With r²SCAN, we obtain for CoSi (No. 14) a volume-normalised absorption cross-section of a small spherical particle in water over 400–700 nm of 12 μm²/μm³ and a volume-normalised absorption cross-section of a small spherical particle in water over 700–1350 nm of 3.8 μm²/μm³.

Calculations on Ba2RhZn (No. 160) with r2SCAN+rVV10 yield a volume-normalised absorption cross-section of a small spherical particle in water over 400–700 nm of 23 μm²/μm³ and a volume-normalised absorption cross-section of a small spherical particle in water over 700–1350 nm of 8.7 μm²/μm³.

With r²SCAN, we obtain for Co2As (No. 225) a volume-normalised absorption cross-section of a small spherical particle in water over 400–700 nm of 18 μm²/μm³ and a volume-normalised absorption cross-section of a small spherical particle in water over 700–1350 nm of 5.7 μm²/μm³.

With r²SCAN, we obtain for SrIrIn3 (P21/m) a volume-normalised absorption cross-section of a small spherical particle in water over 400–700 nm of 22 μm²/μm³ and a volume-normalised absorption cross-section of a small spherical particle in water over 700–1350 nm of 5.6 μm²/μm³.

With r²SCAN, we obtain for Sc2Pd3Al (P-3m1) a volume-normalised absorption cross-section of a small spherical particle in water over 400–700 nm of 29 μm²/μm³ and a volume-normalised absorption cross-section of a small spherical particle in water over 700–1350 nm of 5.1 μm²/μm³.

With r²SCAN, we obtain for Ti5NbNi4 (No. 123) a volume-normalised absorption cross-section of a small spherical particle in water over 400–700 nm of 14 μm²/μm³ and a volume-normalised absorption cross-section of a small spherical particle in water over 700–1350 nm of 4.9 μm²/μm³.

Calculations on MgAuIn (No. 216) with r²SCAN yield a volume-normalised absorption cross-section of a small spherical particle in water over 400–700 nm of 31 μm²/μm³ and a volume-normalised absorption cross-section of a small spherical particle in water over 700–1350 nm of 1.9 μm²/μm³.

With r²SCAN, we obtain for Mg8ZnAl2 (No. 71) a volume-normalised absorption cross-section of a small spherical particle in water over 400–700 nm of 5.9 μm²/μm³ and a volume-normalised absorption cross-section of a small spherical particle in water over 700–1350 nm of 2.2 μm²/μm³.

With r²SCAN, we obtain for CuGa (No. 12) a volume-normalised absorption cross-section of a small spherical particle in water over 400–700 nm of 11 μm²/μm³ and a volume-normalised absorption cross-section of a small spherical particle in water over 700–1350 nm of 3.9 μm²/μm³.

Calculations on A15 Ti3Hg (No. 223) with r²SCAN yield a volume-normalised absorption cross-section of a small spherical particle in water over 400–700 nm of 18 μm²/μm³ and a volume-normalised absorption cross-section of a small spherical particle in water over 700–1350 nm of 3.4 μm²/μm³.

Calculations on Nb2VPt (No. 131) with r²SCAN yield a volume-normalised absorption cross-section of a small spherical particle in water over 400–700 nm of 11 μm²/μm³ and a volume-normalised absorption cross-section of a small spherical particle in water over 700–1350 nm of 3.0 μm²/μm³.

With r²SCAN, we obtain for LiPd6Bi (No. 123) a volume-normalised absorption cross-section of a small spherical particle in water over 400–700 nm of 14 μm²/μm³ and a volume-normalised absorption cross-section of a small spherical particle in water over 700–1350 nm of 3.4 μm²/μm³.